| Compound | Space group | System | Functional | Remark | Result |
|---|---|---|---|---|---|
| AlLiMoOs | No. 216 | (110) surface plane, film thickness 4.3 Å | PBEsol+DMFT | - | linear specific heat coefficient γ 6.764 mJ/(mol K²) |
| Sr3Rh4Zn2 | C2/m | - | r2SCAN | - | ΔE_hull 4 meV atom⁻¹; cohesive energy of the solid 3.72 eV atom⁻¹; DOS at E_F 0.62 per eV per atom; bare linear specific-heat coefficient γ_b 13.05 mJ/(mol K²); density 6.71 g/cm3 |
| Sc3RhIn2GaGe2 | Amm2 | - | r2SCAN | - | ΔE_hull 30 meV atom⁻¹; cohesive energy of the solid 4.40 eV atom⁻¹; DOS at E_F 0.31 per eV per atom; bare linear specific-heat coefficient γ_b 6.57 mJ/(mol K²); density 6.65 g/cm3 |
| Al3Co | No. 194 | uniaxial [0001] strain of +2.25%, laterally clamped | PBEsol+DMFT | - | linear specific heat coefficient γ 1.996 mJ/(mol K²) |
| HfNi5 | F-43m | - | r2SCAN | - | 300 K volume 12.21 Å3/atom; density ρ at room temperature 10.70 g/cm3; static bulk modulus B_0 203 GPa; bulk modulus of elasticity at 0 K 200 GPa; bulk modulus of elasticity at room temperature 195 GPa; constant-pressure heat capacity at room temperature 144.6 J/(mol K) |
| CuSeO4 | C2/c | - | r2SCAN | - | vibrational entropy at 50 K 12.6 J/(mol K); vibrational entropy at 100 K 36.6 J/(mol K); vibrational entropy at 200 K 83.4 J/(mol K); vibrational entropy at 298 K 122.4 J/(mol K); vibrational entropy at 600 K 208.8 J/(mol K); vibrational entropy at 1000 K 280.2 J/(mol K) |
| Ca3Pt3Cu | Cmcm | - | r2SCAN | - | ΔE_hull 17 meV atom⁻¹; cohesive energy of the solid 4.74 eV atom⁻¹; DOS at E_F 0.38 per eV per atom; bare linear specific-heat coefficient γ_b 6.23 mJ/(mol K²); density 8.56 g/cm3; formation energy per atom including spin-orbit coupling -0.819 eV atom⁻¹ |
| Ag2NSr6 | No. 14 | - | r2SCAN | - | ΔE_hull 11 meV atom⁻¹; cohesive energy of the solid 2.71 eV atom⁻¹; DOS at E_F 0.59 per eV per atom; bare linear specific-heat coefficient γ_b 12.42 mJ/(mol K²); density 3.96 g/cm3 |
| alpha-technetium trichloride (TcCl3) | - | - | r2SCAN+rVV10 | - | vibrational entropy at 50 K 14.0 J/(mol K); vibrational entropy at 100 K 39.2 J/(mol K); vibrational entropy at 200 K 86.0 J/(mol K); vibrational entropy at 298 K 120.4 J/(mol K); vibrational entropy at 600 K 186.4 J/(mol K); vibrational entropy at 1000 K 236.4 J/(mol K) |
| VCo4Ni | C2/m | - | PBEsol+DMFT | - | linear specific heat coefficient γ 62.64 mJ/(mol K²) |
| Mo4TaTi | No. 65 | - | PBEsol+DMFT | - | linear specific heat coefficient γ 8.424 mJ/(mol K²) |
| AuCo3N | No. 115 | - | PBEsol+DMFT | not the ground state | linear specific heat coefficient γ 87.85 mJ/(mol K²) |
| C4Ta3Ti | - | (11-20) thin film, ~8 Å slab cut parallel to {110} of the cubic parent structure, with W occupying the outermost Ta sites | PBEsol+DMFT | - | linear specific heat coefficient γ 9.424 mJ/(mol K²) |
| AgS2Ta | No. 194 | - | r2SCAN | - | ΔE_hull 18 meV atom⁻¹; cohesive energy of the solid 5.08 eV atom⁻¹; DOS at E_F 0.14 per eV per atom; bare linear specific-heat coefficient γ_b 1.28 mJ/(mol K²); density 7.75 g/cm3; formation energy per atom including spin-orbit coupling -0.889 eV atom⁻¹ |
| Ti3NbIn2 | Cmmm | - | r2SCAN | - | ΔE_hull 0.0 meV atom⁻¹; cohesive energy of the solid 4.44 eV atom⁻¹; DOS at E_F 0.56 per eV per atom; bare linear specific-heat coefficient γ_b 7.92 mJ/(mol K²); density 7.01 g/cm3 |
| CoSb2 IMC | - | - | r2SCAN | - | excess volume relative to the pure elements -18.4 %; enthalpy of formation -29.01 kJ/mol; E_hull (compound itself excluded from the hull) 9.6 kJ/mol; tensile modulus 178 GPa; bulk modulus B 107 GPa; G 73 GPa |